Simulation summary

DFT-PBEsol predicts that SnCd3SSe3 in Fmm2 has a calculated band gap of 0.00 eV.
rev-vdW-DF2 predicts that Al2GaPAs2 in Imm2 (+4.5% shear strain between [100] and [001]) has a calculated band gap of 1.28 eV.
DFT-HSE06 predicts that WTiN2 in P4/mmm, tetragonal has a calculated band gap of 0.00 eV.
DFT-HSE06 gives TaHfV2N4 in Pmm2 (on the lattice of TaNbV2N4) a calculated band gap of 0.00 eV.
MS1 gives Sr2ZrTiO6 in P21/c (on the lattice of Sr2ZrSnO6) a calculated band gap of 3.00 eV.
DFT-HSE06 gives CaTiF6 in C2/m a calculated band gap of 7.13 eV.
In the lab, BN (P63/mmc) shows a band gap of 6.4 eV (hexagonal, approximate). r²SCAN+rVV10 gives hexagonal BN a calculated band gap of 4.72 eV.
DFT-HSE06 gives C5H8O3 in C2/c, monoclinic a calculated band gap of 7.98 eV.
DFT-HSE06 gives WTeSe in C2/m, monoclinic a calculated band gap of 0.00 eV.
DFT-HSE06 gives PuCuCaS3 in Cmcm, orthorhombic a calculated band gap of 1.56 eV.
In experiments on RbBr (Fm-3m), the band gap is 7.2 eV (rock salt, mostly low-temperature values). HSE06+D3 gives rock-salt RbBr in Fm-3m a calculated band gap of 5.61 eV.
DFT-HSE06 gives Gd2H2ICl3 in P3m1, trigonal a calculated band gap of 4.06 eV.
r²SCAN+rVV10 predicts that C6H18Cl2N18O4Zn in P3, trigonal has a calculated band gap of 4.79 eV.
DFT-HSE06 predicts that Y2Po3 in Fddd, orthorhombic has a calculated band gap of 0.94 eV.
DFT-PBEsol gives ordered Mg0.5Zn0.5CuGa in P-3m1, trigonal (with the lattice vectors of MgIr2ZnGa2) a calculated band gap of 0.00 eV.
DFT-HSE06 gives GaCoFe3 in Cm, monoclinic a calculated band gap of 0.00 eV.
DD-r²SCANH+SOC gives BeZn4SeTe4 in Imm2 (+0.75% biaxial strain in the (001) plane) a calculated band gap of 2.45 eV.
DFT-HSE06 gives Zn3SnS2F6 in P-3m1 a calculated band gap of 4.54 eV.
DFT-HSE06 gives IrFeY in Imma, orthorhombic a calculated band gap of 0.00 eV.
DFT-HSE06 gives TaTe2 in C2/m, monoclinic a calculated band gap of 0.22 eV.
DFT-HSE06 gives TiHf2Se6 in C2/m, monoclinic a calculated band gap of 0.59 eV.
HSE06+D3(BJ) predicts that TaPt3Se6Te2 in P3m1 has a calculated band gap of 0.00 eV.
DFT-HSE06 gives C15H14F3N3O3 in P-1 a calculated band gap of 3.76 eV.
DFT-HSE06 predicts that MnMgSe2 in R-3m, rhombohedral has a calculated band gap of 2.39 eV.